Simulation summary

With r2SCAN+rVV10, we obtain for the (0001) face of WTe2 (space group P63/mmc) a surface semilocal electron affinity of 3.86 eV and a surface semilocal ionisation energy of 4.59 eV.
Calculations on the (001) surface of NbSe2Br2 (space group P-1) with r2SCAN+rVV10 yield a surface semilocal electron affinity of 4.19 eV and a surface semilocal ionisation energy of 5.37 eV.
With r2SCAN+rVV10, we obtain for the (001) surface of α-ZrNCl (space group Pmmn) a surface semilocal electron affinity of 4.52 eV and a surface semilocal ionisation energy of 6.73 eV.